compound & space group & theory & result \\
\hline
AuBTi & P$\bar{3}$m1 & DFT-r2SCAN & unit cell volume (Z = 2) 78.24 Å³ \\
Ag$_4$In$_3$O$_4$S$_4$Sb & I4mm & DFT-r2SCAN & unit cell volume 533.6 Å³; number of formula units Z 2 \\
AgAu$_2$Pd$_3$Sn$_6$ & C2/m & PET-OMat-S (machine-learned potential) & cell volume V (Z = 2) 534.4 Å³ \\
AgSc$_2$Sn & Fm$\bar{3}$m & DFT-r2SCAN & conventional cell volume (Z = 4) 338.7 Å³ \\